Computed values

According to HSE06+D3, SrOBr [C2/m] has a unit cell volume (12 atoms) of 302.6 Å³.